DFT results

LAK gives trigonal MnBr2 (manganese(II) bromide) (#164) a unit cell volume (Z = 1) of 83.91 Å³ and a volume per atom of 27.97 Å³.
MACE-MPA-0 (machine-learned potential) gives AlSb (Pa-3) a conventional cell volume (Z = 8) of 444.5 Å³.
GGA-PBEsol predicts that trigonal Mg5ZnSe5Te (#143) has a unit-cell volume of 318.3 Å³ and a number of formula units Z of 1.
SevenNet-l3i5 (machine-learned potential) predicts that SrMgF4 (Cmc21) has a unit cell volume of 334.8 Å³ and a number of formula units Z of 4.
AM05 gives w-boron nitride a unit cell volume (4 atoms) of 23.49 Å³.
GGA-PBEsol gives hexagonal Ca3RhIn3Ge2 (#189) a cell volume V (9 atoms) of 199.9 Å³.
MACE-MPA-0 (machine-learned potential) gives Cu5AgZnO8 (Immm) a unit cell volume of 399.2 Å³ and a number of formula units Z of 2.
r²SCAN gives rhombohedral Ni3Au2Ga2 (#166) a unit cell volume (hexagonal axes, 21 atoms) of 292.0 Å³ and a volume per atom of 13.91 Å³.
GGA-PBEsol gives hexagonal KIrTe2 (#194) a unit cell volume (8 atoms) of 221.3 Å³.
HSE gives tetragonal MgPd5In2 (#139) a unit-cell volume of 263.2 Å³, a number of atoms in the cell of 16 and a volume per atom of 16.45 Å³.
MACE-MPA-0 (machine-learned potential) gives tetragonal Rb3RhO4 (#139) a volume of the conventional unit cell of 329.4 Å³ and a number of formula units Z of 2.
r²SCAN gives B20 CoGe (P213) a unit cell volume (Z = 4) of 95.99 Å³.
r²SCAN gives TiTa5Nb4 (P4/mmm) a conventional cell volume of 179.9 Å³ and a number of formula units Z of 1.
LDA gives cubic potassium aluminate a unit cell volume of 497.2 Å³, a number of formula units Z of 8 and a volume per atom of 15.54 Å³.
RPBE predicts that beta-Ti3Au has a unit-cell volume (Z = 2) of 136.9 Å³ and a volume per atom of 17.11 Å³.
GGA-PBEsol predicts that rhombohedral Sc2O3 (scandium oxide) (#148) has a unit cell volume (hexagonal axes) of 366.1 Å³ and a number of atoms in the cell of 30.
GGA-PBEsol gives monoclinic TaNb5Te8 (#6) a cell volume V of 350.9 Å³ and a number of formula units Z of 1.
LDA gives orthorhombic WInO4 (#65) a unit-cell volume (12 atoms) of 141.8 Å³.
PET-OMat-S (machine-learned potential) predicts that cubic Mn4Fe7RhSi4 (#215) has a volume of the conventional unit cell of 178.4 Å³ and a number of atoms in the cell of 16.
PET-OMat-S+D3(BJ) (machine-learned potential) gives orthorhombic BaInSb (#36) a unit-cell volume (12 atoms) of 445.9 Å³.
PET-OMat-S (machine-learned potential) gives CuInSeS (Cc) a conventional cell volume (Z = 4) of 375.3 Å³.
SCAN gives cubic BaPbGe2O6 (#225) a volume of the unit cell of 466.4 Å³ and a number of formula units Z of 4.
r²SCAN gives tetragonal ThIrSi (#129) a unit cell volume (Z = 2) of 122.0 Å³.
r2SCAN+rVV10 predicts that rhombohedral NiSc7I12 (#148) has a volume of the unit cell (hexagonal axes, Z = 3) of 1922 Å³.
PET-OMat-S (machine-learned potential) gives hexagonal TiC2 (titanium dicarbide) (#191) (remark: doubtful: it relaxed to a cell whose proportions differ from the given one's by over 8%) a unit cell volume of 25.36 Å³ and a number of formula units Z of 1.
r²SCAN gives orthorhombic MoS3 (molybdenum trisulfide) (#74) a cell volume (16 atoms) of 308.6 Å³.
PET-MAD-S 1.6 (machine-learned potential) gives cubic Rb2AuGaBr6 (#225) a conventional cell volume (40 atoms) of 1234 Å³ and a volume per atom of 30.85 Å³.
MACE-MPA-0 (machine-learned potential) predicts that tetragonal TaMo5Mn2Ru4 (#107) has a volume of the unit cell of 348.6 Å³, a number of formula units Z of 2 and a volume per atom of 14.52 Å³.
r²SCAN gives L21 Pd2MnSn a unit-cell volume of 260.8 Å³ and a number of atoms in the cell of 16.
PET-OMAD-S (machine-learned potential) gives monoclinic Cd4S2TeSe (#6) a volume of the conventional unit cell of 221.5 Å³ and a number of formula units Z of 1.
r2SCAN+rVV10 gives orthorhombic K2AgNbTe4 (#70) a unit-cell volume of 2279 Å³ and a number of atoms in the cell of 64.
GGA-PBEsol gives zinc blende boron phosphide a unit cell volume (8 atoms) of 92.39 Å³ and a volume per atom of 11.55 Å³.